formula & space group & system & method & remark & result & experimental value \\
\hline
ordered AlSb$_{0.4}$As$_{0.6}$ & Cm & - & PET-OMAD-S (machine-learned potential) & - & G$_{VRH}$ 33.09 GPa; polycrystalline Young's modulus (Hill) 83.69 GPa; ν$_{VRH}$ 0.265; Vickers hardness (empirical model) 4.996 GPa; polycrystalline P-wave velocity 5.100 km s⁻¹; isotropic aggregate V$_S$ 2.885 km s⁻¹ & - \\
Sc$_4$CSeS$_2$ & Cmme & - & r²SCAN+D3(BJ)-ATM & - & density of states N(E) averaged over approximately E$_F$ ± 0.4 eV 0.350 states/eV per atom; energy relative to the I4/mmm ordering 13.60 meV/atom & - \\
Sc$_3$Ga$_5$O$_{12}$ & Ia$\bar{3}$d & - & r²SCAN & - & formation energy relative to the convex hull 51 meV/atom; crystal binding energy relative to isolated atoms 5.72 eV/atom; volumetric mass density 5.26 g/cc & - \\
Bi(0001) on RuSi(110) & - & - & r²SCAN+rVV10 & - & ideal work of separation (W$_{sep}$) 1.22 J/m2; adhesion work (no more than twice the surface energy of the metal) 0.62 J/m2; equilibrium contact angle 0 degrees; interfacial distance 2.65 angstrom & - \\
Zr$_2$AgGa$_2$ & C2/m & - & r²SCAN & - & interband ε$_2$ averaged over 800–2500 nm 37 & - \\
triclinic K$_2$Mo$_4$O$_{13}$ & - & - & r²SCAN & - & average net Bader charge per K atom 0.91 e; average net Bader charge per Mo atom 2.77 e; average net Bader charge per O atom -0.99 e & - \\
cubic BaSnO$_3$(100) covered by tetragonal CdSnAs$_2$(110), fit 4 & - & - & r²SCAN+rVV10 & - & separation work 1.04 J/m2; smallest cross-interface atomic separation 2.12 angstrom; interface dipole barrier 0.654 eV & - \\
orthorhombic YGe(001) covered by η′-Cu$_6$Sn$_5$(001) & - & - & r²SCAN+rVV10 & - & separation work 1.91 J/m2; smallest cross-interface atomic separation 2.29 angstrom; CPD 1.18 eV & - \\
Li$_2$Ba$_2$AsP & P$\bar{6}$m2 & - & r²SCAN+rVV10 & - & heat of formation -1.15 eV/atom & - \\
Rb4OBr2 & I4/mmm & - & r²SCAN+rVV10 shifted to the HSE06 gap & - & long-wavelength refractive index 1.62; optical permittivity ε$_{opt}$ 2.63; RI at 589 nm 1.66; long-wavelength Δn 0.033; refractive-index anisotropy at 589 nm 0.088; E$_{onset}$ (direct absorption, α = 1/μm) 2.34 eV & - \\
AuPd6Te & Fm-3m & - & r²SCAN & - & modulus of elasticity in shear 32.9 GPa; Young's modulus E 92.5 GPa; Poisson's ratio ν 0.40; volumetric mass density 12.5 g/cc; hydrostatic bulk modulus 162 GPa; universal elastic anisotropy index 2.2 & - \\
ScInBr$_4$ & C2/m & - & r²SCAN+rVV10 & - & hole effective mass at 3° from the c axis 0.31 m₀; effective mass of holes in the b direction 2.1 m₀; m$_h$* (3° from a*) 18 m₀ & - \\
AlB2-type chromium diboride & - & (0001) surface plane, 2 B termination above Cr & r²SCAN & - & work function φ 6.47 eV & CrB2 (P6/mmm): work function 3.36 eV \\
AgTiF$_6$ & P$\bar{1}$ & - & r²SCAN & - & Pugh's ductility index (B/G) 1.41; v$_l$ 3.13 km s⁻¹; transverse wave speed c$_T$ 1.89 km s⁻¹; Debye velocity 2.09 km s⁻¹; Debye temperature 259 K; amorphous limit of the lattice thermal conductivity 0.67 W/(m·K) & - \\
α-Bi$_4$(P$_2$Se$_6$)$_3$ & - & - & r²SCAN+rVV10 shifted to the HSE06 gap & - & n(589 nm, E ⊥ ab) 3.40; n$_b$(589 nm) 3.69; index of refraction for a-polarized light (589 nm) 3.78 & - \\
cubic FeS$_2$(100) covered by D022 NbGa$_3$(001) & - & - & r²SCAN+rVV10 & - & smallest cross-interface atomic separation 2.43 angstrom; interface dipole barrier -0.42 eV & - \\
BaTeI & Immm & - & r²SCAN & - & frequency of the lowest Γ-point optical mode (negative values denote imaginary frequencies) 33.40 cm-1; direction-averaged optical dielectric constant 4.360; direction-averaged n(0) 2.088 & - \\
SrTi$_2$Pt$_2$ & I4/mmm & - & r²SCAN & - & plasma frequency 3.31 eV; Fermi velocity v$_F$ (rms) 3.67 ×10⁵ m/s; product of resistivity and mean free path 17.8 ×10⁻¹⁶ Ω m²; smallest principal plasma frequency 2.72 eV; ω$_p$,max 3.57 eV; resistivity scaling figure of merit ρλ for the best axis 15.9 ×10⁻¹⁶ Ω m² & - \\
RbCrF$_6$ & R$\bar{3}$ & - & the RPA on the spins' coupling (on r²SCAN+U's orbitals) & too small to rank the orders & RPA energy gain of ferromagnetic over antiparallel alignment 0.0 meV per magnetic atom & - \\
AgPSnS$_4$ & Imma & - & r²SCAN & - & heat of formation -0.19 eV/atom & - \\
RbKGeSe$_2$S & C2/m & - & r²SCAN+rVV10 & - & Rb-site V$_{zz}$ 3.09 ×10²¹ V/m²; quadrupole asymmetry parameter for rubidium 0.38; Rb quadrupolar coupling constant C$_Q$ (absolute value) 9.99 MHz; highest Rb NQR frequency 5.11 MHz; K-site V$_{zz}$ 0.86 ×10²¹ V/m²; quadrupole asymmetry parameter for potassium 0.06 & - \\
Li$_3$CuF$_7$ & Cm & - & r²SCAN & - & Cu 3d orbital occupancy per atom 8.6; VBM-referenced center of mass of the occupied Cu 3d partial DOS -4.05 eV; F 2p orbital occupancy per atom 5.6; VBM-referenced center of mass of the occupied F 2p partial DOS -2.02 eV & - \\
Li$_2$SrUTe$_4$ & P2/m & - & r²SCAN+rVV10 shifted to the HSE06 gap & - & refractive index (589 nm, 52° from c) 2.84; n$_b$(589 nm) 3.01; refractive index at 589 nm in a direction 32° from the a axis 3.12 & - \\
Na$_2$PbSiSe$_4$ & I$\bar{4}$2m & - & HSE12s & - & calculated E$_g$ (direct) 2.874 eV & - \\